DFT results

When c-BP is calculated with GFN1-xTB (tight binding), the volume of the conventional unit cell is 95.74 Å³ and the number of atoms in the cell is 8.
When C4H16Cl6N2Pt (space group Immm) is calculated with rVV10, the cell volume (Z = 2) is 767.6 Å³ and the volume per atom is 13.24 Å³.
We ran RPBE on phenacite-type Zn2GeO4 and found that its unit cell volume (hexagonal axes) is 1806 Å³ and its number of formula units Z is 18.
When tetragonal Ba1 Ca1 Ni2 Si2 (space group #99) is calculated with OFR2, the unit cell volume is 135.1 Å³, the number of formula units Z is 1 and the volume per atom is 22.52 Å³.
When chalcopyrite ZnGeN2 is calculated with r²SCANh, the volume of the unit cell (Z = 4) is 179.8 Å³ and the volume per atom is 11.24 Å³.
We ran r2SCAN on monoclinic B2 Ti3 Y2 (space group #8) and found that its unit cell volume is 2521 Å³ and its number of formula units Z is 20.
When rhombohedral Ga2 Ge3 Te6 (space group #166) is calculated with r²SCAN+rVV10, the cell volume (hexagonal axes) is 880.7 Å³ and the number of atoms in the cell is 33.
We ran PET-MAD-S 1.6 (machine-learned potential) on monoclinic Bi1 Ca4 Nb1 S8 (space group #12) and found that its volume of the unit cell is 708.3 Å³, its number of atoms in the cell is 28 and its volume per atom is 25.30 Å³.
When monoclinic Fe2 O8 Rh3 (space group #12) is calculated with r²SCAN+U, the cell volume is 303.9 Å³ and the number of atoms in the cell is 26.
We ran r²SCAN+rVV10 on monoclinic As4 Hf2 Ni1 Pd3 Zr1 (space group #8) and found that its cell volume (22 atoms) is 421.2 Å³.
We ran r2SCAN on monoclinic Ca1 Ga5 Ru2 (space group #12) and found that its unit cell volume is 278.1 Å³ and its number of atoms in the cell is 16.
When tetragonal Au2 Sc1 (space group #139) is calculated with r2SCAN, the unit-cell volume (6 atoms) is 109.8 Å³.